At the r2SCAN level, C15 CeNi₂ shows a plasma frequency of 2.92 eV, a √⟨v_F²⟩ of 1.86 ×10⁵ m/s and a ρλ of 11.4 ×10⁻¹⁶ Ω m².
According to r2SCAN+SOC, conduction-band electrons in BiAsSe₃ (space group No. 11) (remark: The undoped crystal's own electrons and holes change the coefficient by 10 μV/K or more up to 10¹⁸ per cm³ at 300 K, up to 10¹⁹ at 600 K and up to 10²⁰ at 900 K, and the second set's often at heavier doping and lower temperature too. Those values, of which some even have their sign reversed, hang on the gap, and on giving electrons and holes the same relaxation time. r2SCAN usually makes a gap too narrow. HSE06 gives these bands a gap of 0.30 eV) has a thermoelectric power at 900 K and a carrier density of 1e+20 cm⁻³ of -169 μV/K and a thermoelectric power at 900 K and a carrier density of 1e+21 cm⁻³ of -74 μV/K.
At the r2SCAN+rVV10 level, Fr₂LiYbBr₆ (space group No. 225) shows an atomic volume of 33.0 Å³/atom.
According to r2SCAN, α-MgSO₄ has an electron-phonon contribution to the band gap temperature coefficient at 300 K (fixed lattice) of -0.96 meV/K, a band gap ZPR at fixed lattice parameters of -784 meV and a phonon-induced band gap shift at 300 K (fixed lattice, including zero-point motion) of -929 meV.
According to PBE, LiNO3 (space group R-3c) has a computed band-gap energy of 3.07 eV.
According to r2SCAN+U, CaNi₂O₃(O₂) (space group No. 59) has a net magnetization of 0.00 μB/atom.
At the r2SCAN level, OsAl₂ (space group No. 139) shows an average ħω_LO of 45 meV.
According to r2SCAN, Ba₇H₁₂Cl₂ (space group No. 174) has a linear pressure coefficient of Eg of -45.9 meV/GPa, a computed derivative of the band gap with respect to ln V of 1.51 eV, a computed hydrostatic deformation potential of the lowest direct gap (dE/d ln V) of 1.51 eV and a bulk modulus of 32.8 GPa.